Computed values

Calculations on CuNiFe4O8 in #12 with r2SCAN+U yield a root-mean-square displacement of Cu along one axis at 0 K of 0.039 angstrom, a root-mean-square displacement of Ni along one axis at 0 K of 0.038 angstrom, a root-mean-square displacement of Fe along one axis at 0 K of 0.039 angstrom and a root-mean-square displacement of O along one axis at 0 K of 0.053 angstrom. Calculations on ErNiSi3 in #65 with DFT (r2SCAN) yield a root-mean-square displacement of Er along one axis at 0 K of 0.031 angstrom, a root-mean-square displacement of Ni along one axis at 0 K of 0.039 angstrom and a root-mean-square displacement of Si along one axis at 0 K of 0.050 angstrom. Calculations on Fe2TiO4 in #15 with r2SCAN+U yield a root-mean-square displacement of Fe along one axis at 0 K of 0.045 angstrom, a root-mean-square displacement of Ti along one axis at 0 K of 0.042 angstrom and a root-mean-square displacement of O along one axis at 0 K of 0.055 angstrom. Calculations on InCrCl6 in C2 with r2SCAN+U+rVV10 yield a root-mean-square displacement of In along one axis at 0 K of 0.042 angstrom, a root-mean-square displacement of Cr along one axis at 0 K of 0.046 angstrom and a root-mean-square displacement of Cl along one axis at 0 K of 0.058 angstrom.